Calculated properties

r2SCAN+rVV10 gives Y6PtCl10 (space group P-1) a cell volume (Z = 1) of 464.4 Å³.
r²SCAN predicts that Na3CuF4 (space group P-3m1) has a volume of the conventional unit cell (8 atoms) of 105.0 Å³.
PET-OMat-S (machine-learned potential) predicts that AlP (space group P4_2/mnm) has a unit cell volume (8 atoms) of 174.8 Å³.
GGA-PBE predicts that AgNCO (space group R3m) has a cell volume V (hexagonal axes, 12 atoms) of 195.3 Å³.
r2SCAN+D3(BJ) gives TiRe3S4Se4 (space group P3m1) a unit cell volume of 233.7 Å³ and a number of atoms in the cell of 12.
HSE predicts that Cs2ZnSF2 (space group Pnma) has a cell volume V (24 atoms) of 626.2 Å³.
r2SCAN+U gives BaMgFeF7 (space group P2_1/c) a unit cell volume (Z = 4) of 522.4 Å³.
r²SCAN predicts that InGaZnO4 (space group R3m) has a conventional cell volume (hexagonal axes) of 246.1 Å³ and a number of atoms in the cell of 21.